Simulation summary

Calculations on RbCoBr₄ (space group #141) with r2SCAN+U+rVV10 yield a nearest neighbours (Co–Br) of 2.32 Å and a nearest neighbours (Rb–Br) of 3.41 Å.